Simulation summary

Crystal, Space group, Case, Method, Remark, Result
AgFe2F8, C2/m, -, r²SCAN+U and HSE06, -, strongest infrared line 488 cm-1; strongest infrared line's intensity 958 km/mol; total infrared intensity 4036 km/mol; highest polar longitudinal frequency 663 cm-1
Rb2CuCo3F12, P-1, -, r²SCAN+U, -, field gradient Vzz (Rb) -0.99 ×10²¹ V/m²; field gradient's asymmetry (Rb) 0.22; quadrupole coupling size (Rb) 3.19 MHz; highest NQR line (Rb) 1.61 MHz; field gradient Vzz (Cu) -18.5 ×10²¹ V/m²; field gradient's asymmetry (Cu) 0.38
K2NbOF5, "I4, No. 79", -, r²SCAN, -, "electrons per atom (filled shells, F 2p) 5.6; band centre from the valence band top (filled shells, F 2p) -2.08 eV"
titanium aluminide (101) bonded to zircon-structured yttrium phosphate (100), -, -, r²SCAN+rVV10, this method failed its lab check, work of separation 0.98 J/m²; work of adhesion (at most twice the metal's surface energy) 0.98 J/m²; contact angle 122 degrees
Ba3Sr9Al4O16F4, P422, at 300 K, r²SCAN, -, frequency below which heat is carried (50%) 58 cm-1; frequency below which heat is carried (90%) 355 cm-1
luzonite-type InGa3P4, P-43m, -, r²SCAN, -, rms displacement along one axis at 298 K (In) 0.088 Å; rms displacement along one axis at 298 K (Ga) 0.086 Å; rms displacement along one axis at 298 K (P) 0.081 Å
Rb2Co2RhS4, "Fmmm, No. 69", -, r²SCAN, -, calculated band gap 0.66 eV
PbTe2, "Pnnm, No. 58", -, r²SCAN+rVV10, -, formation energy -0.22 eV per atom
Ir2ZnAl, P4/mmm, -, r²SCAN, -, formation energy -0.68 eV per atom
LaPt2GaSi, "P4/nmm, No. 129", -, r²SCAN, -, unscreened plasma energy of free electrons 4.33 eV; least unscreened plasma energy over polarisations 2.04 eV; lowest plasmon 14.78 eV; plasmonic quality −ε1/ε2 at 633 nm 0.22; sunlight absorbed by an opaque piece 41 %; daylight through a 10 nm film 35 %
Ba2Mn2FeCoP4, C222, -, rev-vdW-DF2, doubtful: it includes the strain energy of another functional's geometry, energy of mixing from BaMnCoP2 and BaMnFeP2 in the I-4m2 structure -39.20 meV/atom
Ti9B2N8, "R-3m, No. 166", -, r²SCAN, -, bulk modulus 290 GPa